First-principles data

With r2SCAN+rVV10, we obtain for TlI7 (P21212, orthorhombic) a volume of the conventional unit cell of 659.8 Å³, a number of atoms in the cell of 16 and a volume per atom of 41.24 Å³.
Calculations on Ga4CuNi2 (I4/mmm, tetragonal) with PBEsol yield a unit cell volume of 188.8 Å³ and a number of formula units Z of 2.
Calculations on CoPd2Ni9 (P4/mmm) with r2SCAN yield a cell volume (Z = 1) of 136.7 Å³.
With r2SCAN, we obtain for In2PAs (P3m1, trigonal) a volume of the unit cell of 108.3 Å³ and a number of formula units Z of 1.
Calculations on Ac4Bi3Po (Pm-3m) with r2SCAN+rVV10 yield a cell volume of 321.4 Å³ and a number of atoms in the cell of 8.
Calculations on FeLi2O3 (C2/m, monoclinic) with r2SCAN+U yield a cell volume (24 atoms) of 205.9 Å³.
Calculations on NiYGe (Imm2, orthorhombic) with r2SCAN yield a conventional cell volume (36 atoms) of 636.5 Å³ and a volume per atom of 17.68 Å³.
Calculations on Re2C (P63/mmc) with r2SCAN+rVV10 yield a cell volume V of 68.70 Å³ and a number of atoms in the cell of 6.
Calculations on CaAlB3 (Pnma) with PBE yield a conventional cell volume of 256.0 Å³ and a number of formula units Z of 4.
Calculations on TiNbCN (Pmma) with PET-OMat-S (machine-learned potential) yield a cell volume V of 84.63 Å³ and a number of formula units Z of 2.
Calculations on Ta2O5 (I4/mmm, tetragonal) with PBEsol yield a conventional cell volume of 259.4 Å³ and a number of atoms in the cell of 14.
With SevenNet-0 (machine-learned potential), we obtain for BaPbUCoO6 (I-4m2) a volume of the conventional unit cell (Z = 2) of 293.0 Å³.
Calculations on ZnBaOS (Cmcm, orthorhombic) with PBE yield a conventional cell volume (Z = 4) of 319.0 Å³.
With LDA, we obtain for rock-salt TiC a unit cell volume of 77.54 Å³ and a number of formula units Z of 4.
Calculations on Al2In2Sr2Te5Se3 (P1, triclinic) with PBEsol yield a unit cell volume of 442.2 Å³ and a number of formula units Z of 1.
Calculations on ZnGeAl (P4mm, tetragonal) with PBEsol yield a unit cell volume (Z = 1) of 52.06 Å³.
Calculations on AlYCO (R-3m, rhombohedral) with r2SCAN yield a cell volume V (hexagonal axes) of 320.4 Å³ and a number of atoms in the cell of 24.
Calculations on Ru5PdGe3 (Amm2, orthorhombic) with PBEsol yield a cell volume of 256.4 Å³, a number of atoms in the cell of 18 and a volume per atom of 14.25 Å³.
With r2SCAN, we obtain for WV2 (C2/m, monoclinic) a volume of the unit cell (Z = 4) of 169.4 Å³.
With HSE06, we obtain for Cr4N (Cmmm, orthorhombic) (remark: doubtful: it relaxed to a cell whose proportions differ from the given one's by over 8%) a conventional cell volume of 101.7 Å³ and a number of atoms in the cell of 10.
With r2SCAN, we obtain for Sc8MgHf2 (C2/m) a volume of the unit cell (22 atoms) of 533.3 Å³.
With r2SCAN, we obtain for In2Ag10Ca (Fmmm, orthorhombic) a volume of the unit cell (52 atoms) of 1029 Å³.
With LDA+SOC, we obtain for PbMgCs2S4 (I-42m, tetragonal) a conventional cell volume of 444.9 Å³, a number of formula units Z of 2 and a volume per atom of 27.81 Å³.
With EAM (force field), we obtain for Al5Cu2 (C2/m, monoclinic) a conventional cell volume (14 atoms) of 216.4 Å³.
Calculations on Pb3SrS4 (R-3m, rhombohedral) with LDA yield a unit cell volume (hexagonal axes, 24 atoms) of 615.0 Å³ and a volume per atom of 25.63 Å³.
With PET-OMat-S (machine-learned potential), we obtain for CdS (P63mc, hexagonal) a unit-cell volume of 313.8 Å³, a number of formula units Z of 6 and a volume per atom of 26.15 Å³.
With r2SCAN, we obtain for TaSbO4 (Pnna, orthorhombic) a unit-cell volume of 328.6 Å³, a number of formula units Z of 4 and a volume per atom of 13.69 Å³.
With LDA, we obtain for Al4CuRu (Cmmm, orthorhombic) a unit cell volume of 163.4 Å³ and a number of atoms in the cell of 12.
With SevenNet-0 (machine-learned potential), we obtain for TiZrSi4 (Amm2, orthorhombic) a unit-cell volume of 188.7 Å³, a number of formula units Z of 2 and a volume per atom of 15.72 Å³.
With MACE-MPA-0 (machine-learned potential), we obtain for clinopyroxene MgGeO3 (C2/c, monoclinic) a conventional cell volume (40 atoms) of 453.7 Å³.
Calculations on MnFe2Pd (P4/mmm) with r2SCAN yield a cell volume of 212.8 Å³ and a number of formula units Z of 4.
With HSE06, we obtain for PbAg2Br4 (C2/m, monoclinic) a cell volume (14 atoms) of 478.4 Å³.